monoclinic CaMgZn11 (C2/m)
functional: DFT-r2SCAN
absorption of a small sphere in water (400 to 700 nm): 8.5 μm²/μm³
absorption of a small sphere in water (700 to 1350 nm): 2.6 μm²/μm³